{"compound": "NbCrCaSrO6", "space_group": "Pc", "method": "r2SCAN+U and HSE06", "highest polar longitudinal optical phonon frequency [cm^-1]": 815}
{"compound": "Ag5PS4Cl2", "space_group": "Amm2", "method": "r2SCAN", "highest polar longitudinal optical phonon frequency [cm^-1]": 525}
{"compound": "Sr2MgSbAs", "space_group": "Cmc21", "method": "r2SCAN and r2SCAN+rVV10", "highest polar longitudinal optical phonon frequency [cm^-1]": 280}
{"compound": "Ag2B2Se3S", "space_group": "C2", "method": "r2SCAN", "highest polar longitudinal optical phonon frequency [cm^-1]": 647}